- BaSi6N8 (Imm2), N vacancy, site 4c at 0.22 0 0.54: DFT-HSE06 (2+/1+) charge transition level above the VBM 0.04 eV, (2+/1+) charge transition level below the CBM 4.48 eV, (1+/0) charge transition level above the VBM 3.33 eV, (1+/0) charge transition level below the CBM 1.19 eV, (0/1-) charge transition level above the VBM 3.70 eV, (0/1-) charge transition level below the CBM 0.82 eV
- 3C-SiC (F-43m), S$_{C}$: r2SCAN with HSE06 band edges (remark: further charges may be stable) (2+/1+) charge transition level above the VBM 2.01 eV, (2+/1+) charge transition level below the CBM 0.22 eV